{"compound": "H-phase Ti2AlN (0001)/t-HfO2 (100) junction, coincidence cell 3", "method": "r²SCAN+rVV10", "remark": "this method failed a lab check: work of separation", "work of separation per unit area [J/m2]": 2.37}
{"compound": "Ca-ended CaTiO3 (010) covered by Rh (111)", "method": "r²SCAN+rVV10", "remark": "this method failed a lab check: a work of adhesion's change between two substrates", "interface separation energy [J/m2]": 1.25, "W_adh (upper limit 2 × metal surface energy) [J/m2]": 1.25, "Young's contact angle [°]": 122}
{"compound": "tetragonal SrAu2O4 (110)/hexagonal BN (0001) junction", "method": "r²SCAN+rVV10", "work of separation per unit area [J/m2]": 0.46, "shortest interatomic distance across the interface [Å]": 1.51, "interface dipole Δ [eV]": 0.06}
{"compound": "tetragonal FePt (100)/rhombohedral Sb2Te3 (0001) junction", "method": "r²SCAN+rVV10", "remark": "this method failed a lab check: work of separation", "work of separation per unit area [J/m2]": 1.76}